According to r2SCAN, Na3SmTb2S6 (C2/m, monoclinic) (remark: 4f levels left out) has a theoretical energy band gap of 2.61 eV.
At the PBEsol level, P substituting for Si (site 4 of 5) in Mo3Si5C8 (R3m) (20% P) shows a density of states within about 0.4 eV of the Fermi energy of 0.437 states/eV per atom.